Simulation summary

## Ta4Pd3Te16 in C2/m
r²SCAN+rVV10 results
bulk layer spacing d: 6.65 Å
shortest interlayer contact distance d_min: 3.77 Å

## germanium(II) sulfide (GeS) in Cmcm
r²SCAN+rVV10 results
bulk layer spacing d: 5.42 Å
shortest interlayer contact distance d_min: 3.50 Å